{"formula": "Pm-3m SrZrO3(100) on P21/c Ag2SiS3(001)", "xc": "r2SCAN+rVV10 with HSE06 band edges", "valence band lineup (film measured from the substrate) [eV]": -0.72, "conduction band lineup (film measured from the substrate) [eV]": 1.62}